Simulation summary

With r2SCAN+rVV10, we obtain for a PaAs (100) [Fm-3m]/TiAlN2 (001) [P4/mmm] [rock salt (100)] stack an interface separation energy of 2.29 J m-2, a shortest distance across the interface of 2.63 Å and a junction contact potential of 1.65 eV.

With LDA, we obtain for La2SbSe in #12 a DOS within ~0.4 eV of E_F of 0.495 states/eV per atom.

Calculations on Sr2Sb in #129 with r2SCAN+rVV10 yield an electron density-of-states effective mass of 1.0 m0, an effective density of states in the conduction band at room temperature of 2.7e+19 cm^-3, a separation between the lowest conduction band and the next one of the same spin of 0.00 eV, a valence-band hole effective mass of 0.80 m0, a hole DOS mass m_dh of 2.1 m0 and an effective valence band density of states (300 K) of 7.4e+19 cm^-3.

With r²SCAN, we obtain for Li16Cu32GaGe3Si12 in I4mm a crystal density of 6.07 g cm⁻³, a ΔE vs. competing phases of 54 meV per atom, a cohesive energy of 3.62 eV/atom and a Fermi-level density of states of 0.21 per eV per atom.